Computed values

trigonal Cd3Se2Te in P31m, No. 157 | PET-OMAD-S (machine-learned potential) | unit cell volume: 361.1 Å³ | number of formula units Z: 2 | volume per atom: 30.09 Å³
hexagonal Os3MnB8 in P63/mmc, No. 194 | GGA-PBEsol | unit cell volume (24 atoms): 205.9 Å³
monoclinic Gd2N2H in Cm, No. 8 | r²SCAN | unit cell volume: 270.4 Å³ | number of formula units Z: 4
K2NiF4-type Ca2SiO4 in I4/mmm | rigid-ion Morse (force field) | unit cell volume (14 atoms): 154.0 Å³